Q: What does r2SCAN with spin–orbit coupling give for conduction-band electrons in F12 Mg1 Sb2 (space group P-1)?
A: The 300 K Seebeck coefficient when doped to 1e+18 carriers per cubic centimeter is -463 uV/K, the 300 K Seebeck coefficient when doped to 1e+19 carriers per cubic centimeter is -269 uV/K, the 300 K Seebeck coefficient when doped to 1e+20 carriers per cubic centimeter is -103 uV/K and the 300 K Seebeck coefficient when doped to 1e+21 carriers per cubic centimeter is -24 uV/K.

Q: What does r2SCAN with spin–orbit coupling give for hole-type charge carriers in Ag1 Al1 S4 Si1 (space group I-4)?
A: The 300 K Seebeck coefficient when doped to 1e+18 carriers per cubic centimeter is 710 uV/K, the 300 K Seebeck coefficient when doped to 1e+19 carriers per cubic centimeter is 512 uV/K, the 300 K Seebeck coefficient when doped to 1e+20 carriers per cubic centimeter is 319 uV/K and the 300 K Seebeck coefficient when doped to 1e+21 carriers per cubic centimeter is 148 uV/K.

Q: What does r2SCAN with spin–orbit coupling give for electrons in InGa3N4 (space group Cm)?
A: The 300 K Seebeck coefficient when doped to 1e+18 carriers per cubic centimeter is -246 uV/K, the 300 K Seebeck coefficient when doped to 1e+19 carriers per cubic centimeter is -90 uV/K and the 300 K Seebeck coefficient when doped to 1e+20 carriers per cubic centimeter is -24 uV/K.

Q: What does HSE06 with spin–orbit coupling give for hole-type charge carriers in calcium lanthanum silver fluoride (CaLaAgF6) (space group P3) (remark: The holes are so heavy that they may hop rather than move in bands, which the calculation assumes)?
A: The 300 K Seebeck coefficient when doped to 1e+18 carriers per cubic centimeter is 750 uV/K, the 300 K Seebeck coefficient when doped to 1e+19 carriers per cubic centimeter is 552 uV/K, the 300 K Seebeck coefficient when doped to 1e+20 carriers per cubic centimeter is 355 uV/K and the 300 K Seebeck coefficient when doped to 1e+21 carriers per cubic centimeter is 167 uV/K.

Task: estimate the HSE06 with spin–orbit coupling result for conduction-band electrons in niobium phosphide (NbP) (space group I41md).
Answer: 300 K Seebeck coefficient when doped to 1e+18 carriers per cubic centimeter -20 uV/K, 300 K Seebeck coefficient when doped to 1e+19 carriers per cubic centimeter -27 uV/K, 300 K Seebeck coefficient when doped to 1e+20 carriers per cubic centimeter -61 uV/K and 300 K Seebeck coefficient when doped to 1e+21 carriers per cubic centimeter -43 uV/K

Q: What does HSE06 with spin–orbit coupling give for holes in LiBiPd2O4 (space group P4/nmm)?
A: The 300 K Seebeck coefficient when doped to 1e+18 carriers per cubic centimeter is 482 uV/K, the 300 K Seebeck coefficient when doped to 1e+19 carriers per cubic centimeter is 288 uV/K, the 300 K Seebeck coefficient when doped to 1e+20 carriers per cubic centimeter is 121 uV/K and the 300 K Seebeck coefficient when doped to 1e+21 carriers per cubic centimeter is 33 uV/K.

Q: What does r2SCAN with spin–orbit coupling give for hole-type charge carriers in Hf1 O6 Sr1 Te1 (space group P-31c)?
A: The 300 K Seebeck coefficient when doped to 1e+18 carriers per cubic centimeter is 714 uV/K, the 300 K Seebeck coefficient when doped to 1e+19 carriers per cubic centimeter is 516 uV/K, the 300 K Seebeck coefficient when doped to 1e+20 carriers per cubic centimeter is 320 uV/K and the 300 K Seebeck coefficient when doped to 1e+21 carriers per cubic centimeter is 137 uV/K.

Q: What does r2SCAN with spin–orbit coupling give for conduction-band electrons in nalipoite (NaLi2PO4)?
A: The 300 K Seebeck coefficient when doped to 1e+18 carriers per cubic centimeter is -421 uV/K, the 300 K Seebeck coefficient when doped to 1e+19 carriers per cubic centimeter is -229 uV/K and the 300 K Seebeck coefficient when doped to 1e+20 carriers per cubic centimeter is -77 uV/K.